Calculated properties

| Formula | Symmetry | Functional | −ΔE for reaction with Mg(s) [eV per Mg atom] | First-step mass gain due to Mg uptake [%] |
|---|---|---|---|---|
| B4OSc3 | R-3m, no. 166 | r²SCAN | 0.00 | 0.0 |